Simulation summary

HSE06+D3 predicts that TlPb2O2Br (P21/m) has a conventional cell volume of 283.9 Å³ and a number of atoms in the cell of 12.
SevenNet-0 (machine-learned potential) gives Cl4 Mn1 Na2 (Pbam) a conventional cell volume of 325.0 Å³ and a number of atoms in the cell of 14.
RPBE predicts that cubic KTaO3 has a conventional cell volume of 66.50 Å³, a number of atoms in the cell of 5 and a volume per atom of 13.30 Å³.
TM predicts that B2 La2 N2 Pd1 Rh1 (P-4m2) has a conventional cell volume (Z = 1) of 112.3 Å³.
r2SCAN gives ZrCuAl2 (P4/mmm) a conventional cell volume of 64.88 Å³, a number of atoms in the cell of 4 and a volume per atom of 16.22 Å³.
MACE-MPA-0 (machine-learned potential) predicts that Mn1 Rb1 Se2 (I-4m2) has a conventional cell volume of 232.8 Å³ and a number of formula units Z of 2.
rigid-ion Morse (force field) predicts that Ba3 O9 Ti2 Zr1 (P4mm) (remark: doubtful) has a conventional cell volume of 203.0 Å³, a number of formula units Z of 1 and a volume per atom of 13.54 Å³.
r²SCAN+rVV10 predicts that As2 Rb2 Sr1 Yb1 (P-4m2) has a conventional cell volume (6 atoms) of 218.0 Å³.